{"compound": "Sr5Ga2As", "space_group": "I4/mcm", "method": "DFT (r2SCAN)", "net magnetic moment [μB/atom]": 0.29}
{"compound": "TiTaSi", "space_group": "Fddd", "method": "DFT (r2SCAN)", "elastic constant (C11) [GPa]": 388, "elastic constant (C12) [GPa]": 81.5, "elastic constant (C13) [GPa]": 119, "elastic constant (C22) [GPa]": 381, "elastic constant (C23) [GPa]": 102, "elastic constant (C33) [GPa]": 333}
{"compound": "MnSc2TiO6", "space_group": "P2_1/c", "method": "r2SCAN+U", "nearest neighbours (Ti–O) [Å]": 1.92, "nearest neighbours (Mn–O) [Å]": 2.04, "nearest neighbours (Sc–O) [Å]": 2.06}
{"compound": "K2LiVAs2", "space_group": "Ibam", "method": "DFT (r2SCAN)", "mean spins with what they induce (V) [μB]": 2}
{"compound": "Ga2TeSe4", "space_group": "I4/m", "system": "electrons", "method": "HSE06 + SOC", "Seebeck coefficient at 900 K (doping 1e+18 per cm³) [μV/K]": -688, "Seebeck coefficient at 900 K (doping 1e+19 per cm³) [μV/K]": -490, "Seebeck coefficient at 900 K (doping 1e+20 per cm³) [μV/K]": -298, "Seebeck coefficient at 900 K (doping 1e+21 per cm³) [μV/K]": -133}
{"compound": "AgCuGa2Te2Se2", "space_group": "C2", "system": "Mg_Cu center, at the allowed chemical potentials that minimize its formation energy", "method": "r2SCAN+rVV10 with HSE06 band edges", "formation energy with Fermi level at valence band top (charge +1) [eV]": -0.07, "formation energy with Fermi level at valence band top (charge 0) [eV]": 1.11, "formation energy with Fermi level at valence band top (charge -1) [eV]": 3.02}
{"compound": "ordered NaCaAs0.75P0.25", "space_group": "P-43m", "method": "DFT (r2SCAN)", "mean electronic relative permittivity": 5.627, "long-wavelength refractive index (mean over directions)": 2.372, "birefringence (extraordinary less ordinary index)": 0.000}
{"compound": "tetragonal DyNbO4", "system": "Dy_Nb center", "method": "r2SCAN with HSE06 band edges", "remark": "4f levels left out", "transition level below conduction band (+4/+3) [eV]": 5.31, "transition level above valence band (+3/+2) [eV]": 0.53, "transition level below conduction band (+3/+2) [eV]": 4.93, "transition level above valence band (+2/-1) [eV]": 1.10, "transition level below conduction band (+2/-1) [eV]": 4.36}
{"compound": "Zn3TeS2", "space_group": "Cc", "system": "valence-band holes", "method": "r2SCAN + SOC", "highest power factor over relaxation time (300 K) [×10¹⁰ W/(m K² s)]": 7.1, "highest power factor over relaxation time (600 K) [×10¹⁰ W/(m K² s)]": 20, "highest power factor over relaxation time (900 K) [×10¹⁰ W/(m K² s)]": 32}
{"compound": "Ga2O3", "space_group": "R-3", "method": "GW (G0W0@HSE06)", "theoretical smallest direct gap [eV]": 5.665, "lab value": "Ga2O3 (β, C2/m): smallest direct gap = 4.9 eV (ARPES)"}
{"compound": "V4SiTe4S4", "space_group": "F-43m", "method": "DFT (r2SCAN)", "net magnetic moment [μB/atom]": 0.00}
{"compound": "CdAl2GeAs4", "space_group": "I-42m", "method": "hybrid DFT (HSE06)", "theoretical least direct gap [eV]": 1.77}
{"compound": "Ni2SiO4", "space_group": "Fd-3m", "system": "Ni–Si antisite pair, charge: 0", "method": "r2SCAN+U", "energy to exchange two nearby atoms [eV]": 3.62}
{"compound": "beta-ZrNBr", "system": "Br_i center", "method": "r2SCAN+rVV10 with HSE06 band edges", "emission width at 300 K (hole capture at charge -1) [eV]": 0.34}
{"compound": "Sc6NiSn2", "space_group": "P-62m", "method": "DFT (r2SCAN)", "colour CIELAB (L*)": 71, "colour CIELAB (a*)": -6, "colour CIELAB (b*)": 0.00, "colour CIELAB (C*)": 6}
{"compound": "hexagonal-diamond Ge", "space_group": "P63/mmc", "system": "Ge vacancy, in the growth that favours it most", "method": "r2SCAN with HSE06 band edges", "remark": "In silicon so small a cell misses the pairing of the vacancy's bonds, so +1 comes out stable, which it isn't, and in r2SCAN the levels were 0.4 eV off", "formation energy with Fermi level in mid gap [eV]": 2.52}